First-principles data

Positive charge carriers (holes) in monoclinic MgZn₂O₃ (magnesium zinc oxide) (space group Cc, No. 9) was studied in r2SCAN + spin-orbit coupling, where its Seebeck coefficient at 600 K (doping 1e+18 per cm³) equals 799 μV/K, its Seebeck coefficient at 600 K (doping 1e+19 per cm³) equals 601 μV/K, its Seebeck coefficient at 600 K (doping 1e+20 per cm³) equals 404 μV/K and its Seebeck coefficient at 600 K (doping 1e+21 per cm³) equals 214 μV/K.

orthorhombic Sc₁₆Al₅N₁₂ (scandium aluminum nitride) (space group Pmma, No. 51) was studied in r2SCAN meta-GGA, where its bulk modulus equals 149 GPa.

Within DD-RSH-CAM, an indium-on-cadmium substitution in monoclinic Cu₂CdGeSe₃S (space group Cm, No. 8) is found to have a transition level above valence band (+1/0) of 1.38 eV and a transition level below conduction band (+1/0) of 0.01 eV.

orthorhombic Ba-Ir-Pd compound Ba₈IrPd₃ (space group C222, No. 21) was studied in r2SCAN meta-GGA, where its resistivity times mean free path along worst axis equals 57.8 ×10⁻¹⁶ Ω m².